First-principles data

1. Ba₂SnBiP in P2₁/m, no. 11: r2SCAN+rVV10 density of states at the Fermi level with spin-orbit coupling 0.06 per eV per atom
2. Cs₃Y₂PaSe₆ in C2/m, no. 12: r2SCAN+rVV10 density of states at the Fermi level with spin-orbit coupling 0.56 per eV per atom